r2SCAN meta-GGA run on La2RuCuN (space group No. 123) finished: shear modulus = 42.0 GPa, Young's modulus = 111 GPa, Poisson ratio = 0.32, density = 7.28 g/cm³, hydrostatic bulk modulus = 98.6 GPa, universal anisotropy index = 2.3
M05 run on AuRhO2 (space group No. 166), same cell size and shape as AuCoO2 finished: computed band gap = 2.6 eV
HSE06 hybrid DFT run on Cs2Ta(O2)F5 (space group No. 1) finished: computed least direct gap = 5.48 eV, computed band gap with spin-orbit coupling = 5.36 eV
r2SCAN+rVV10 run on LaYC (space group No. 12) finished: field gradient Vzz (La) = -10.4 ×10²¹ V/m², field gradient's asymmetry (La) = 0.72, quadrupole coupling size (La) = 52.0 MHz, highest NQR line (La) = 10.5 MHz, field gradient Vzz (Y) = 2.84 ×10²¹ V/m², field gradient's asymmetry (Y) = 0.74